Computed values

Sr₂LaNbO₆ (I4/m) was studied in DFT (PBEsol), where its conventional cell volume (20 atoms) equals 298.6 Å³.
Within MACE-MPA-0 (machine-learned potential), LuAlTa₂O₈ (Imm2) is found to have a conventional cell volume of 283.8 Å³ and a number of formula units Z of 2.